Computed values

When A15 Ta3Si [Pm-3n] is calculated with r²SCAN, the crystal density is 14.31 g/cm³, the energy above the convex hull of competing phases is 182 meV per atom, the E_coh is 7.44 eV/atom and the N(E_F) is 1.15 per eV per atom. In experiments on Ta3Si (PTi3 type, P42/n), the density is 14.11 g/cm³.
When WO3 [Pbcm] is calculated with r2SCAN + SOC, the hole-band spin splitting is 0.00 meV, the VB spin-splitting coefficient α is 0.00 eV Å, the CB spin splitting is 0.00 meV and the conduction-band spin-splitting coefficient α is 0.00 eV Å.
We ran HSE on the (010) face of Ca2PN3 [Cmce] (outermost layer Ca, subsurface N, from the bulk band edges) and found that its CBM depth below vacuum is -1.08 eV.
When Cu5Zn [Cmmm] is calculated with r²SCAN, the bulk elastic modulus is 153 GPa.